First-principles data

DFT-r2SCAN gives intermetallic LaScAl [P4/nmm, tetragonal] a L* value of 80, an a* value of 0.00, a CIELAB b* of 3 and a CIELAB chroma C* of 4. DFT-r2SCAN gives the (001) surface of Cu2MgSnSe4 [I-4] (ending in Sn (out of CuSn) over 2 Se) an E_vac − EF of 5.08 eV. LMBJ predicts that BaSi7P10 [P1] (-0.8% biaxial strain in the (001) plane) has a calculated lowest direct bandgap of 1.290 eV. DFT-r2SCAN predicts that Tl4Ca3F10 [I4/mmm] has a V/N of 18.2 Å³/atom. DFT-r2SCAN predicts that yttrium nickel selenide (Y₇Ni₂Se₂) [Imm2, orthorhombic] (remark: metallic, and in good metals electrons carry most of the heat) has a K/μ of 1.94, a longitudinal wave velocity of 4.45 km s⁻¹, a transverse elastic wave velocity vt of 2.46 km s⁻¹, an average sound velocity of 2.74 km s⁻¹, a Debye temperature TD of 280 K and a κ_min of 0.61 W m⁻¹ K⁻¹. r2SCAN+rVV10 predicts that manganese gallium boride (MnGaB) [C2/m, monoclinic] has an electronic density of states near the Fermi level (within about 0.4 eV) of 0.318 states/eV per atom. PET-OMat-S (machine-learned potential) predicts that CsGeAs [P3m1, trigonal] has a lowest optical-branch frequency at the BZ center (negative for an imaginary mode) of 54.00 cm^-1. DFT-r2SCAN gives Cu₂SiTe₂S [Cmc2₁, orthorhombic] a calculated band gap of 0.46 eV. r2SCAN+U gives yttrium bismuth iron oxide (YBiFe₂O₆) [R3, rhombohedral] (absolute temperature 300 K) a frequency at which the normalised accumulated lattice thermal conductivity for 100 nm crystallites reaches 50% of 60 cm^-1 and a frequency at which the normalised accumulated lattice thermal conductivity for 100 nm crystallites reaches 90% of 241 cm^-1. PBEsol+D3(BJ) gives Al₄P₃As [P3m1, trigonal] a transverse elastic wave velocity in the polycrystal of 3.881 km s⁻¹ and a Debye temperature ΘD from the average sound velocity of 471.0 K. DFT-r2SCAN gives iron palladium telluride (Fe₂Pd₈Te) [C2/m, monoclinic] (remark: metallic, and in good metals electrons carry most of the heat) a K/μ of 3.93, a longitudinal wave velocity of 4.40 km s⁻¹, a transverse elastic wave velocity vt of 1.92 km s⁻¹, an average sound velocity of 2.17 km s⁻¹, a Debye temperature TD of 260 K and a κ_min of 0.74 W m⁻¹ K⁻¹. r2SCAN+rVV10 predicts that sodium lithium mercury chloride (Na₂LiHgCl₅) [Cmc2₁, orthorhombic] has a hull distance of 44 meV atom⁻¹, a crystal binding energy relative to isolated atoms of 2.91 eV/atom, a density of 3.54 g/cm³ and a formation energy with SOC of -1.661 eV/atom.